DFT results

GeₓZn₁₋ₓSe (x = 0.875) (Pnma), random solid solution | HSE | bandgap calculated with spin–orbit coupling (SOC): 1.66 eV | theoretical minimum vertical gap between the valence and conduction bands: 1.73 eV
GaBNP (Pmc2₁), uniaxial [100] strain of -3.6%, laterally clamped | GW (G0W0 from r2SCAN) | theoretical E_gap: 1.26 eV